Calculated properties

Holes in the valence band of trigonal tripotassium sodium disulfate (space group P-3m1) was studied in HSE06 + SOC (remark: The holes are so heavy that they may hop rather than move in bands, which the calculation assumes), where its Seebeck coefficient at 600 K (doping 1e+18 per cm³) equals 858 μV/K, its Seebeck coefficient at 600 K (doping 1e+19 per cm³) equals 660 μV/K, its Seebeck coefficient at 600 K (doping 1e+20 per cm³) equals 461 μV/K and its Seebeck coefficient at 600 K (doping 1e+21 per cm³) equals 262 μV/K.

Within r²SCAN + SOC, holes in the valence band of monoclinic bismuth diselenide (space group C2/m) (remark: The undoped crystal's own electrons and holes change the coefficient by 10 μV/K or more up to 10¹⁹ per cm³ at 600 K and up to 10²⁰ at 900 K, and the second set's often at heavier doping and lower temperature too. Those values, of which some even have their sign reversed, hang on the gap, and on giving electrons and holes the same relaxation time. r2SCAN usually makes a gap too narrow. HSE06 gives these bands a gap of 0.45 eV) is found to have a Seebeck coefficient at 600 K (doping 1e+18 per cm³) of 19 μV/K, a Seebeck coefficient at 600 K (doping 1e+19 per cm³) of 373 μV/K, a Seebeck coefficient at 600 K (doping 1e+20 per cm³) of 260 μV/K and a Seebeck coefficient at 600 K (doping 1e+21 per cm³) of 99 μV/K.

Negative charge carriers (e⁻) in hexagonal F6Rb2Th (space group P-62m) was studied in r²SCAN + SOC, where its Seebeck coefficient at 600 K (doping 1e+18 per cm³) equals -725 μV/K, its Seebeck coefficient at 600 K (doping 1e+19 per cm³) equals -527 μV/K, its Seebeck coefficient at 600 K (doping 1e+20 per cm³) equals -331 μV/K and its Seebeck coefficient at 600 K (doping 1e+21 per cm³) equals -147 μV/K.

Negative charge carriers (e⁻) in trigonal CaSb4Te7 (space group P-3m1) was studied in HSE06 + SOC, where its Seebeck coefficient at 600 K (doping 1e+19 per cm³) equals -141 μV/K and its Seebeck coefficient at 600 K (doping 1e+20 per cm³) equals -49 μV/K.

Negative charge carriers (e⁻) in orthorhombic InP3Sr3 (space group Pnma) was studied in HSE06 + SOC, where its Seebeck coefficient at 600 K (doping 1e+18 per cm³) equals -525 μV/K, its Seebeck coefficient at 600 K (doping 1e+19 per cm³) equals -330 μV/K and its Seebeck coefficient at 600 K (doping 1e+20 per cm³) equals -152 μV/K.

Holes in BeSiAsP (space group Cc) was studied in HSE06 + SOC, where its Seebeck coefficient at 600 K (doping 1e+18 per cm³) equals 597 μV/K, its Seebeck coefficient at 600 K (doping 1e+19 per cm³) equals 401 μV/K, its Seebeck coefficient at 600 K (doping 1e+20 per cm³) equals 219 μV/K and its Seebeck coefficient at 600 K (doping 1e+21 per cm³) equals 83 μV/K.

Holes in the valence band of orthorhombic Ge2IrY (space group Immm) was studied in HSE06 + SOC, where its Seebeck coefficient at 600 K (doping 1e+18 per cm³) equals -10 μV/K, its Seebeck coefficient at 600 K (doping 1e+19 per cm³) equals -10 μV/K, its Seebeck coefficient at 600 K (doping 1e+20 per cm³) equals -11 μV/K and its Seebeck coefficient at 600 K (doping 1e+21 per cm³) equals -11 μV/K.

Negative charge carriers (e⁻) in rhombohedral ABBF (space group R3) was studied in r²SCAN + SOC, where its Seebeck coefficient at 600 K (doping 1e+18 per cm³) equals -512 μV/K, its Seebeck coefficient at 600 K (doping 1e+19 per cm³) equals -316 μV/K and its Seebeck coefficient at 600 K (doping 1e+20 per cm³) equals -138 μV/K.

Holes in the valence band of monoclinic FO3VZn (space group P21/m) was studied in HSE06 + SOC, where its Seebeck coefficient at 600 K (doping 1e+18 per cm³) equals 868 μV/K, its Seebeck coefficient at 600 K (doping 1e+19 per cm³) equals 670 μV/K, its Seebeck coefficient at 600 K (doping 1e+20 per cm³) equals 471 μV/K and its Seebeck coefficient at 600 K (doping 1e+21 per cm³) equals 273 μV/K.

Electrons in Ag2CuPO4 (space group P1) was studied in HSE06 + SOC, where its Seebeck coefficient at 600 K (doping 1e+18 per cm³) equals -551 μV/K, its Seebeck coefficient at 600 K (doping 1e+19 per cm³) equals -354 μV/K, its Seebeck coefficient at 600 K (doping 1e+20 per cm³) equals -168 μV/K and its Seebeck coefficient at 600 K (doping 1e+21 per cm³) equals -44 μV/K.

Negative charge carriers (e⁻) in triclinic CuDyO8W2 (space group P-1) was studied in r²SCAN + SOC (remark: The undoped crystal's own electrons and holes change the coefficient by 10 μV/K or more up to 10¹⁸ per cm³ at 900 K, and the second set's often at heavier doping and lower temperature too. Those values hang on the gap, and on giving electrons and holes the same relaxation time. r2SCAN usually makes a gap too narrow. In the DFT code and without spin-orbit coupling, HSE06 gives these bands a gap of 2.37 eV), where its Seebeck coefficient at 600 K (doping 1e+18 per cm³) equals -707 μV/K, its Seebeck coefficient at 600 K (doping 1e+19 per cm³) equals -509 μV/K, its Seebeck coefficient at 600 K (doping 1e+20 per cm³) equals -312 μV/K and its Seebeck coefficient at 600 K (doping 1e+21 per cm³) equals -128 μV/K.

Within r²SCAN + SOC, holes in the valence band of tetragonal AgCuSnTe4Zn (space group I-4) (remark: The undoped crystal's own electrons and holes change the coefficient by 10 μV/K or more up to 10²⁰ per cm³ at 300 K, up to 10²⁰ at 600 K and up to 10²⁰ at 900 K, and the second set's often at heavier doping and lower temperature too. Those values, of which some even have their sign reversed, hang on the overlap, and on giving electrons and holes the same relaxation time. r2SCAN can close a real gap. HSE06 gives these bands a gap of 0.24 eV) is found to have a Seebeck coefficient at 600 K (doping 1e+18 per cm³) of -24 μV/K, a Seebeck coefficient at 600 K (doping 1e+19 per cm³) of -16 μV/K, a Seebeck coefficient at 600 K (doping 1e+20 per cm³) of 55 μV/K and a Seebeck coefficient at 600 K (doping 1e+21 per cm³) of 68 μV/K.

Within r²SCAN + SOC, holes in Cs3IO5 (space group Cmcm) (remark: The holes are so heavy that they may hop rather than move in bands, which the calculation assumes) is found to have a Seebeck coefficient at 600 K (doping 1e+18 per cm³) of 816 μV/K, a Seebeck coefficient at 600 K (doping 1e+19 per cm³) of 618 μV/K, a Seebeck coefficient at 600 K (doping 1e+20 per cm³) of 419 μV/K and a Seebeck coefficient at 600 K (doping 1e+21 per cm³) of 216 μV/K.

Holes in the valence band of tetragonal La2MoO6 (space group I41/acd) was studied in HSE06 + SOC, where its Seebeck coefficient at 600 K (doping 1e+18 per cm³) equals 805 μV/K, its Seebeck coefficient at 600 K (doping 1e+19 per cm³) equals 607 μV/K, its Seebeck coefficient at 600 K (doping 1e+20 per cm³) equals 409 μV/K and its Seebeck coefficient at 600 K (doping 1e+21 per cm³) equals 210 μV/K.

Negative charge carriers (e⁻) in C54 Al2Ru was studied in r²SCAN + SOC (remark: The undoped crystal's own electrons and holes change the coefficient by 10 μV/K or more up to 10¹⁹ per cm³ at 300 K, up to 10²⁰ at 600 K and up to 10²⁰ at 900 K, and the second set's often at heavier doping and lower temperature too. Those values, of which some even have their sign reversed, hang on the gap, and on giving electrons and holes the same relaxation time. HSE06 gives these bands a gap of 0.58 eV), where its Seebeck coefficient at 600 K (doping 1e+18 per cm³) equals 102 μV/K, its Seebeck coefficient at 600 K (doping 1e+19 per cm³) equals 16 μV/K, its Seebeck coefficient at 600 K (doping 1e+20 per cm³) equals -282 μV/K and its Seebeck coefficient at 600 K (doping 1e+21 per cm³) equals -155 μV/K.

Negative charge carriers (e⁻) in orthorhombic CuKS (space group Pnma) was studied in r²SCAN + SOC, where its Seebeck coefficient at 600 K (doping 1e+18 per cm³) equals -544 μV/K, its Seebeck coefficient at 600 K (doping 1e+19 per cm³) equals -348 μV/K, its Seebeck coefficient at 600 K (doping 1e+20 per cm³) equals -166 μV/K and its Seebeck coefficient at 600 K (doping 1e+21 per cm³) equals -63 μV/K.

Holes in the valence band of rhombohedral InSnTe (space group R-3m) was studied in HSE06 + SOC, where its Seebeck coefficient at 600 K (doping 1e+18 per cm³) equals 152 μV/K, its Seebeck coefficient at 600 K (doping 1e+19 per cm³) equals 245 μV/K and its Seebeck coefficient at 600 K (doping 1e+20 per cm³) equals 108 μV/K.

Within HSE06 + SOC, holes in α-RuP4 (space group P21/c) is found to have a Seebeck coefficient at 600 K (doping 1e+18 per cm³) of 680 μV/K, a Seebeck coefficient at 600 K (doping 1e+19 per cm³) of 482 μV/K, a Seebeck coefficient at 600 K (doping 1e+20 per cm³) of 288 μV/K and a Seebeck coefficient at 600 K (doping 1e+21 per cm³) of 118 μV/K.

Holes in Ba2(NO3)(OH)3 (space group P-62m) was studied in r²SCAN + SOC, where its Seebeck coefficient at 600 K (doping 1e+18 per cm³) equals 752 μV/K, its Seebeck coefficient at 600 K (doping 1e+19 per cm³) equals 555 μV/K, its Seebeck coefficient at 600 K (doping 1e+20 per cm³) equals 362 μV/K and its Seebeck coefficient at 600 K (doping 1e+21 per cm³) equals 198 μV/K.

Holes in the valence band of tetragonal Ag2BGaSe4 (space group I-4) was studied in HSE06 + SOC, where its Seebeck coefficient at 600 K (doping 1e+18 per cm³) equals 704 μV/K, its Seebeck coefficient at 600 K (doping 1e+19 per cm³) equals 506 μV/K, its Seebeck coefficient at 600 K (doping 1e+20 per cm³) equals 315 μV/K and its Seebeck coefficient at 600 K (doping 1e+21 per cm³) equals 146 μV/K.

Within r²SCAN + SOC, holes in the valence band of orthorhombic Ag2CaGeSe4 (space group I222) (remark: The undoped crystal's own electrons and holes change the coefficient by 10 μV/K or more up to 10¹⁸ per cm³ at 300 K, up to 10¹⁹ at 600 K and up to 10¹⁹ at 900 K, and the second set's often at heavier doping and lower temperature too. Those values hang on the gap, and on giving electrons and holes the same relaxation time. r2SCAN usually makes a gap too narrow. HSE06 gives these bands a gap of 0.63 eV) is found to have a Seebeck coefficient at 600 K (doping 1e+18 per cm³) of 37 μV/K, a Seebeck coefficient at 600 K (doping 1e+19 per cm³) of 210 μV/K and a Seebeck coefficient at 600 K (doping 1e+20 per cm³) of 110 μV/K.

Within r²SCAN + SOC, holes in the valence band of K2NiF4-type F4MgRb2 (remark: The holes are so heavy that they may hop rather than move in bands, which the calculation assumes) is found to have a Seebeck coefficient at 600 K (doping 1e+18 per cm³) of 926 μV/K, a Seebeck coefficient at 600 K (doping 1e+19 per cm³) of 728 μV/K, a Seebeck coefficient at 600 K (doping 1e+20 per cm³) of 530 μV/K and a Seebeck coefficient at 600 K (doping 1e+21 per cm³) of 332 μV/K.

Within HSE06 + SOC, holes in the valence band of orthorhombic AgK2S4Ta (space group Fddd) is found to have a Seebeck coefficient at 600 K (doping 1e+18 per cm³) of 696 μV/K, a Seebeck coefficient at 600 K (doping 1e+19 per cm³) of 498 μV/K, a Seebeck coefficient at 600 K (doping 1e+20 per cm³) of 303 μV/K and a Seebeck coefficient at 600 K (doping 1e+21 per cm³) of 133 μV/K.

Negative charge carriers (e⁻) in monoclinic HIO2Pb2 (space group C2/m) was studied in r²SCAN + SOC, where its Seebeck coefficient at 600 K (doping 1e+18 per cm³) equals -580 μV/K, its Seebeck coefficient at 600 K (doping 1e+19 per cm³) equals -384 μV/K, its Seebeck coefficient at 600 K (doping 1e+20 per cm³) equals -204 μV/K and its Seebeck coefficient at 600 K (doping 1e+21 per cm³) equals -77 μV/K.

Within r²SCAN + SOC, holes in the valence band of monoclinic B3H11LiN (space group Cc) (remark: The holes are so heavy that they may hop rather than move in bands, which the calculation assumes) is found to have a Seebeck coefficient at 600 K (doping 1e+18 per cm³) of 797 μV/K, a Seebeck coefficient at 600 K (doping 1e+19 per cm³) of 598 μV/K, a Seebeck coefficient at 600 K (doping 1e+20 per cm³) of 400 μV/K and a Seebeck coefficient at 600 K (doping 1e+21 per cm³) of 198 μV/K.

Within r²SCAN + SOC, negative charge carriers (e⁻) in molybdenum trioxide-II is found to have a Seebeck coefficient at 600 K (doping 1e+18 per cm³) of -685 μV/K, a Seebeck coefficient at 600 K (doping 1e+19 per cm³) of -487 μV/K, a Seebeck coefficient at 600 K (doping 1e+20 per cm³) of -291 μV/K and a Seebeck coefficient at 600 K (doping 1e+21 per cm³) of -114 μV/K.

Negative charge carriers (e⁻) in orthorhombic H3MgNi2 (space group Cmce) was studied in r²SCAN + SOC (remark: The undoped crystal's own electrons and holes change the coefficient by 10 μV/K or more up to 10²¹ per cm³ at 300 K, up to 10²¹ at 600 K and up to 10²¹ at 900 K, and the second set's often at heavier doping and lower temperature too. Those values, of which some even have their sign reversed, hang on the overlap, and on giving electrons and holes the same relaxation time. r2SCAN can close a real gap), where its Seebeck coefficient at 600 K (doping 1e+18 per cm³) equals 2 μV/K, its Seebeck coefficient at 600 K (doping 1e+19 per cm³) equals 2 μV/K, its Seebeck coefficient at 600 K (doping 1e+20 per cm³) equals 2 μV/K and its Seebeck coefficient at 600 K (doping 1e+21 per cm³) equals 4 μV/K.

Within HSE06 + SOC, holes in the valence band of triclinic Bi3InO16Ta4 (space group P1) is found to have a Seebeck coefficient at 600 K (doping 1e+18 per cm³) of 709 μV/K, a Seebeck coefficient at 600 K (doping 1e+19 per cm³) of 511 μV/K, a Seebeck coefficient at 600 K (doping 1e+20 per cm³) of 312 μV/K and a Seebeck coefficient at 600 K (doping 1e+21 per cm³) of 112 μV/K.

Within HSE06 + SOC, electrons in 2H-AgInO2 (space group P63/mmc) is found to have a Seebeck coefficient at 600 K (doping 1e+18 per cm³) of -442 μV/K, a Seebeck coefficient at 600 K (doping 1e+19 per cm³) of -249 μV/K and a Seebeck coefficient at 600 K (doping 1e+20 per cm³) of -94 μV/K.

Holes in the valence band of orthorhombic Cu2Se2SiTe2Zn (space group Fmm2) was studied in HSE06 + SOC, where its Seebeck coefficient at 600 K (doping 1e+18 per cm³) equals 549 μV/K, its Seebeck coefficient at 600 K (doping 1e+19 per cm³) equals 357 μV/K, its Seebeck coefficient at 600 K (doping 1e+20 per cm³) equals 197 μV/K and its Seebeck coefficient at 600 K (doping 1e+21 per cm³) equals 96 μV/K.

Holes in the valence band of monoclinic Ag2F6MgSr (space group P21/c) was studied in HSE06 + SOC (remark: The holes are so heavy that they may hop rather than move in bands, which the calculation assumes), where its Seebeck coefficient at 600 K (doping 1e+18 per cm³) equals 829 μV/K, its Seebeck coefficient at 600 K (doping 1e+19 per cm³) equals 631 μV/K, its Seebeck coefficient at 600 K (doping 1e+20 per cm³) equals 432 μV/K and its Seebeck coefficient at 600 K (doping 1e+21 per cm³) equals 232 μV/K.

Within r²SCAN + SOC, holes in the valence band of monoclinic CuH10C10P2O2I (space group C2) is found to have a Seebeck coefficient at 600 K (doping 1e+18 per cm³) of 662 μV/K, a Seebeck coefficient at 600 K (doping 1e+19 per cm³) of 463 μV/K, a Seebeck coefficient at 600 K (doping 1e+20 per cm³) of 263 μV/K and a Seebeck coefficient at 600 K (doping 1e+21 per cm³) of 47 μV/K.